DFT results

half-Heusler ZrPtPb was studied in DFT (PBEsol), where its unit cell volume equals 265.0 Å³ and its number of formula units Z equals 4. Within SevenNet-l3i5 (machine-learned potential), FePb$_2$TaO$_6$ (Fm-3m) (remark: not the ground state) is found to have a unit cell volume of 526.4 Å³, a number of formula units Z of 4 and a volume per atom of 13.16 Å³. Within vdW-DF-cx, delta′-LiAl$_3$ (Pm-3m) is found to have a unit cell volume (Z = 1) of 65.00 Å³ and a volume per atom of 16.25 Å³. Within MACE-MPA-0 (machine-learned potential), CaMg$_2$As$_2$O$_8$ (P-3) is found to have a unit cell volume of 198.4 Å³, a number of atoms in the cell of 13 and a volume per atom of 15.26 Å³. SnGe$_4$Te$_5$ (Cm) was studied in MACE-MPA-0 (machine-learned potential), where its unit cell volume equals 592.5 Å³ and its number of formula units Z equals 2. CaC2-type barium acetylide was studied in DFT (r2SCAN), where its unit cell volume equals 141.7 Å³ and its number of formula units Z equals 2. CsMn(CN)$_3$ (Fm-3m) was studied in DFT (r2SCAN), where its unit cell volume equals 1185 Å³ and its number of atoms in the cell equals 64. Within PET-OMat-S (machine-learned potential), ThCr2Si2-type BaRu2As2 (I4/mmm) is found to have a unit cell volume (Z = 2) of 219.9 Å³. MgAg$_4$Zn$_2$Ga (P4/mmm) was studied in DFT (r2SCAN), where its unit cell volume (8 atoms) equals 130.4 Å³. Sc$_5$Co$_4$Sn (P4/mmm) was studied in DFT (r2SCAN), where its unit cell volume (Z = 1) equals 170.1 Å³. Within DFT (PBEsol), BaTl$_2$As$_2$ (R-3m) is found to have a unit cell volume (hexagonal axes) of 467.9 Å³ and a number of atoms in the cell of 15. Within MACE-MPA-0 (machine-learned potential), wurtzite indium(III) antimonide is found to have a unit cell volume of 144.4 Å³ and a number of atoms in the cell of 4.